Calculated properties

According to r2SCAN meta-GGA, rhombohedral Ba2BiBr (R-3m) ((0001) biaxial strain, ε_∥ = -3%, ε_⊥ = 0) has a mean in-plane stress, positive in tension of -1.970 GPa.